DFT results

CaLaBiFeO6 (#7) by r²SCAN+U → bulk modulus 148 GPa
ordered Ba0.25Ca0.75Se (#194), T = 600 K by r²SCAN+rVV10 → lattice thermal conductivity 2.4 W/(m K), isotopically pure lattice thermal conductivity 2.4 W/(m K), lattice thermal conductivity in 100 nm grains 2.0 W/(m K), lattice thermal diffusivity 1.6 mm²/s, isochoric heat capacity 1.46 MJ/(m³ K), heat capacity weighted anharmonic linewidth percent of frequency 2.5
Ti2NbVSi4 (#47) by RPA@r²SCAN → energy of formation -0.38 eV per atom
BaAu4Al8Si (#139) by r2SCAN meta-GGA → wavelength (dip in reflectance) 580 nm, reflectance (dip in reflectance) 37 %